First-principles data

According to r²SCAN+rVV10, from the optical spectrum, Pt2GaSb (P-6m2) has an ωp,intra of 7.03 eV.
According to r²SCAN, from the optical spectrum, YMn4Ga4Al4 (I4/mmm) (wavelength: 555, thickness: 10) has an ωp,intra of 1.63 eV.
At the r²SCAN, from the optical spectrum level, MnGaAl (P4/nmm) shows an ωp,intra of 4.12 eV.
According to r²SCAN, from the optical spectrum, Ca4TlPb3 (P4/mmm) has an ωp,intra of 6.22 eV.
At the r²SCAN+rVV10, from the optical spectrum level, CoNi2Pt2 (C2/m) shows an ωp,intra of 5.62 eV.
According to r²SCAN+rVV10, from the optical spectrum, ErUPt6 (P4/mmm) has an ωp,intra of 1.87 eV.
According to r²SCAN, from the optical spectrum, ZrTa3N6 (P21/m) has an ωp,intra of 1.89 eV.
According to r²SCAN, from the optical spectrum, MnVS3 (P21/m) has an ωp,intra of 1.32 eV.